Within r2SCAN+rVV10, Tl2UO6 (space group Pbcn, #60) is found to have an E_f of -1.86 eV per atom.
Within r2SCAN, YAg4 (space group I4/m, #87) is found to have a plasma frequency ωp of 4.43 eV, a root-mean-square Fermi velocity of 6.24 ×10⁵ m/s, a figure of merit ρ0λ of 17.4 ×10⁻¹⁶ Ω m², a minimum unscreened plasma frequency of 4.35 eV, a maximum plasma frequency of 4.58 eV and a resistivity–mean free path product along the best axis of 15.7 ×10⁻¹⁶ Ω m².
Within r2SCAN, CuBa2Fe2N3 (space group C2/c, #15) is found to have an average volume per atom of 17.2 Å^3/atom.
Within r2SCAN, La3Pt4Al2 (space group C2/m, #12) is found to have a number of electrons in occupied 5d states per La atom of 2.1, a La 5d-band center vs. EF (occupied states) of -2.86 eV, a number of electrons in occupied 4f states per La atom of 0.2, a La 4f-band center vs. EF (occupied states) of -2.39 eV, a number of electrons in occupied 5d states per Pt atom of 9.0 and a Pt 5d-band center vs. EF (occupied states) of -3.52 eV.
Within HSE12, Ti2WAl (space group Fm-3m, #225) is found to have a DOS within ~0.2 eV of EF of 0.491 states/eV per atom and a Fermi-surface average of vF of 4.077 10⁵ m/s.
Within r2SCAN+rVV10, Cs4BeSb2 (space group R-3m, #166) is found to have a Sb NQCC (absolute value) of 50.3 MHz and a highest NQR transition frequency for Sb of 15.1 MHz.
Within r2SCAN, ordered LaCu2Ga0.5Al0.5 (space group P-3m1, #164) is found to have a Ga NQCC (absolute value) of 17.0 MHz, a highest NQR transition frequency for Ga of 8.48 MHz, a principal EFG component Vzz at the Al site of 1.87 ×10²¹ V/m², a quadrupole asymmetry parameter for aluminum of 0.00, an Al NQCC (absolute value) of 6.64 MHz and a highest NQR transition frequency for Al of 1.99 MHz.
RaHfSe3 (space group P6_3/mmc, #194) was studied in r2SCAN+rVV10, where its ρ equals 7.39 g/cm3, its E_hull (compound itself excluded from the hull) equals -13 meV per atom, its atomization energy per atom equals 5.18 eV per atom and its electronic density of states at the Fermi level N(EF) equals 0.01 per eV per atom.
Within Stillinger-Weber (force field), ordered Zn0.25Cd0.5Hg0.25S0.75Se0.25 (space group Pm, #6) is found to have a transverse elastic wave velocity in the polycrystal of 2.448 km/s and a Debye temperature from elastic constants of 280.3 K.
Ag2Te2O7 (space group Imma) was studied in HSE06 with spin–orbit coupling, where its hole effective mass along the heaviest direction equals 10 m_0, its valence band DOS mass equals 8.7 m_0 and its 300 K effective density of valence-band states NV equals 6.4e+20 per cm³.
Within PBEsol, Ag2Se (disilver selenide) (space group Pn-3m, #224) is found to have a C11 of 44.43 GPa, a C12 of 44.56 GPa and a C44 of -1.77 GPa.
Within Stillinger-Weber (force field), ordered Hg0.5Zn0.5S (space group R3m, #160) is found to have a lowest ω_opt(Γ) (< 0 if imaginary) of 74.82 cm^-1.
Within r2SCAN+U, Mg2FeO4 (space group Cmmm) is found to have a dν/dP of the highest-wavenumber mode of 3.1 cm-1/GPa, a Grüneisen constant of the highest-frequency vibration of 0.65, a minimum mode Grüneisen parameter for frequencies at or above 50 cm-1 of 0.46 and a bulk modulus of elasticity of 133 GPa.
FeNi12Rh5 (space group Cmmm) was studied in r2SCAN, where its iron site moment equals 3.20 μB.
Within r2SCAN+D3(BJ), Ga3Al3TeSe2S3 (space group P31m) is found to have an average volume per atom of 24.3 Å^3/atom.
LiBa4CuO4(CO3)2 (space group I-42m, #121) was studied in r2SCAN with spin–orbit coupling (remark: The undoped crystal's own electrons and holes change the coefficient by 10 μV/K or more up to 10¹⁸ per cm³ at 900 K, and the second set's often at heavier doping and lower temperature too. Those values hang on the gap, and on giving electrons and holes the same relaxation time. r2SCAN usually makes a gap too narrow. HSE06 gives these bands a gap of 2.69 eV), where its intrinsic Seebeck coefficient at 900 K with DOS scattering equals -60 uV/K.
In the lab, HfB2 (P6/mmm) shows a resistivity of 10 μΩ cm. AlB2-type hafnium diboride (space group P6/mmm, #191) was studied in r2SCAN, where its intrinsic resistivity at 300 K equals 5.0 μΩ cm.
Within r2SCAN+rVV10, ZrS2 (zirconium disulphide) (space group P6_3mc, #186) is found to have a splitting of the top two valence bands of 0.07 eV.
Within r2SCAN with the coupling to phonons, ScHf (space group P-6m2, #187) is found to have a r2SCAN Sommerfeld coefficient of 11.24 mJ/(mol K²).
Within r2SCAN, a neutral O vacancy (V_O) in Tl-1212 TlBa2YCu2O7 (1c site (0.5, 0.5, 0), under O-rich conditions) (remark: Another defect let the crystal relax to a form that is 11 meV per atom lower, so the crystal is unstable at 0 K, and these numbers are for the undistorted form) is found to have an energy of formation of 0.89 eV.
La6Sn3N2 (space group I4/mmm, #139) was studied in r2SCAN, where its CIELAB lightness L* equals 68, its CIE a* equals 2, its b* value equals -3 and its C* value in CIELAB color space equals 4.
Within r2SCAN, Ti6AlBi (space group Amm2) is found to have a maximum local spin magnetic moment μ_spin within a sphere of 0.79 μB.
FeH10C8O12 (space group P-1, #2) was studied in r2SCAN+U+rVV10, where its C45 equals -4.8 GPa, its C46 equals -1.4 GPa and its C56 equals 5.2 GPa.
KNa2In3Cl6 (space group C2/m, #12) was studied in r2SCAN+rVV10, where its hull distance equals 71 meV per atom, its atomization energy per atom equals 3.13 eV per atom and its ρ equals 3.19 g/cm3.